Simulation summary

[r2SCAN meta-GGA] Cr1 Rh2 Zn1 (Fm-3m): stiffness coefficient c11 = 268 GPa, stiffness coefficient c12 = 166 GPa, stiffness coefficient c44 = 129 GPa
[r2SCAN meta-GGA] Bi1 Cu1 S4 Zr1 (Imma): stiffness coefficient c44 = 36.6 GPa, stiffness coefficient c55 = 38.2 GPa, stiffness coefficient c66 = 25.0 GPa
[r2SCAN meta-GGA] zinc metavanadate (P-1): stiffness coefficient c11 = 164 GPa, stiffness coefficient c12 = 64.3 GPa, stiffness coefficient c13 = 61.8 GPa, stiffness coefficient c22 = 190 GPa, stiffness coefficient c23 = 70.4 GPa, stiffness coefficient c33 = 181 GPa
[r2SCAN meta-GGA] Sc9In3O2 (P-3m1): stiffness coefficient c11 = 170 GPa, stiffness coefficient c12 = 51.4 GPa, stiffness coefficient c13 = 42.5 GPa, stiffness coefficient c33 = 183 GPa, stiffness coefficient c44 = 49.8 GPa, stiffness coefficient c14 = -13.4 GPa
[r2SCAN meta-GGA] Sc9GaAl2 (P4/mmm): stiffness coefficient c11 = 113 GPa, stiffness coefficient c12 = 41.7 GPa, stiffness coefficient c13 = 41.2 GPa, stiffness coefficient c33 = 114 GPa, stiffness coefficient c44 = 52.5 GPa, stiffness coefficient c66 = 52.7 GPa
[r2SCAN+rVV10] C16H16O14U (P-1): stiffness coefficient c24 = -1.0 GPa, stiffness coefficient c25 = 2.1 GPa, stiffness coefficient c26 = 0.0 GPa, stiffness coefficient c34 = -2.4 GPa, stiffness coefficient c35 = -19.0 GPa, stiffness coefficient c36 = -5.3 GPa
[r2SCAN+rVV10] S5 Sn4 (I4/m): stiffness coefficient c11 = 98.0 GPa, stiffness coefficient c12 = 32.1 GPa, stiffness coefficient c13 = 27.9 GPa, stiffness coefficient c33 = 118 GPa, stiffness coefficient c44 = 14.2 GPa, stiffness coefficient c66 = 23.6 GPa
[r2SCAN meta-GGA] PdAuO2 (C2/m): stiffness coefficient c11 = 286 GPa, stiffness coefficient c12 = 114 GPa, stiffness coefficient c13 = 106 GPa, stiffness coefficient c22 = 209 GPa, stiffness coefficient c23 = 70.7 GPa, stiffness coefficient c33 = 139 GPa
[r2SCAN meta-GGA] LiSr2SiO4F (P21/m): stiffness coefficient c46 = -2.6 GPa
[r2SCAN+U] Li2MnP2O7 (P21/c): stiffness coefficient c44 = 41.3 GPa, stiffness coefficient c55 = 35.9 GPa, stiffness coefficient c66 = 38.9 GPa, stiffness coefficient c15 = 0.5 GPa, stiffness coefficient c25 = 8.6 GPa, stiffness coefficient c35 = -6.0 GPa
[r2SCAN+U] Cr1 Cs1 O7 V2 (P2/c): stiffness coefficient c46 = -16.1 GPa
[r2SCAN+rVV10] F5 I1 N2 O4 (P-1): stiffness coefficient c44 = 12.9 GPa, stiffness coefficient c55 = 8.6 GPa, stiffness coefficient c66 = 6.5 GPa, stiffness coefficient c14 = 1.7 GPa, stiffness coefficient c15 = -0.7 GPa, stiffness coefficient c16 = 0.6 GPa
[r2SCAN+rVV10] C13H21NaO4 (P1): stiffness coefficient c11 = 25.3 GPa, stiffness coefficient c12 = 7.0 GPa, stiffness coefficient c13 = 4.9 GPa, stiffness coefficient c22 = 18.9 GPa, stiffness coefficient c23 = 8.7 GPa, stiffness coefficient c33 = 21.5 GPa
[r2SCAN meta-GGA] Co5RuAl6 (Cmmm): stiffness coefficient c11 = 382 GPa, stiffness coefficient c12 = 82.9 GPa, stiffness coefficient c13 = 116 GPa, stiffness coefficient c22 = 385 GPa, stiffness coefficient c23 = 115 GPa, stiffness coefficient c33 = 258 GPa